First-principles data

r²SCAN gives a self-trapped hole in rhombohedral YOF (space group R-3m) an energy gain of the trapped state over the delocalized state of 0.97 eV, an Et − Ev of 2.65 eV, a lattice deformation energy of 1.68 eV and a barrier height for site-to-site hopping of 0.15 eV. r²SCAN gives a self-trapped hole in AgAlO2 (space group P63/mmc) (remark: no self-trapped carrier was found) an energy gain of the trapped state over the delocalized state of 0.00 eV. r2SCAN+rVV10 predicts that electron self-trapping in molybdenum ditelluride (MoTe2) (space group P-6m2) (remark: no self-trapped carrier was found) has an energy gain of the trapped state over the delocalized state of 0.00 eV. r²SCAN gives a self-trapped hole polaron in indium gallium nitride InGa2N3 (space group Cmc21) (remark: no self-trapped carrier was found) an energy gain of the trapped state over the delocalized state of 0.00 eV. r2SCAN+rVV10 predicts that electron self-trapping in B1 strontium selenide (remark: no self-trapped carrier was found) has an energy gain of the trapped state over the delocalized state of 0.00 eV. r2SCAN+rVV10 predicts that electron self-trapping in tetradymite Bi2Te2S (remark: no self-trapped carrier was found) has an energy gain of the trapped state over the delocalized state of 0.00 eV. r²SCAN gives electron self-trapping in hafnium pyroarsenate (HfAs2O7) (space group P21/c) an energy gain of the trapped state over the delocalized state of 1.25 eV, a trap level below the conduction band edge of 3.56 eV, a lattice deformation energy of 2.31 eV and a barrier height for site-to-site hopping of 0.96 eV. r²SCAN predicts that a self-trapped hole polaron in strontium aluminum oxide Sr2Al2O5 (space group Ima2) has an energy gain of the trapped state over the delocalized state of 0.48 eV, an Et − Ev of 1.66 eV and a lattice deformation energy of 1.18 eV. r2SCAN+rVV10 predicts that a self-trapped hole polaron in barium indium phosphide Ba3In2P4 (space group C2/c) (remark: no self-trapped carrier was found) has an energy gain of the trapped state over the delocalized state of 0.00 eV. r2SCAN+rVV10 gives a self-trapped hole polaron in C20H14N2O8 (space group P-1) an energy gain of the trapped state over the delocalized state of 0.70 eV, an Et − Ev of 1.42 eV, a lattice deformation energy of 0.72 eV and a barrier height for site-to-site hopping of 0.31 eV. r2SCAN+rVV10 gives a self-trapped hole polaron in cubic potassium antimonide (remark: no self-trapped carrier was found) an energy gain of the trapped state over the delocalized state of 0.00 eV. r²SCAN predicts that electron self-trapping in GeAs2O4 (space group P21/c) has an energy gain of the trapped state over the delocalized state of 1.01 eV, a trap level below the conduction band edge of 3.00 eV, a lattice deformation energy of 1.99 eV and a barrier height for site-to-site hopping of 0.80 eV.